Calculations on Ag4Mn3O8 [P41212, #92] (temperature: 300) with PBEsol yield a PBEsol-BTE ratio of four-phonon to total scattering for heat-transporting modes at T = 300 K of 11.4 % and a phonon mean free path at 50% cumulative lattice thermal conductivity at 300 K (BTE, PBEsol) of 1.2 nm.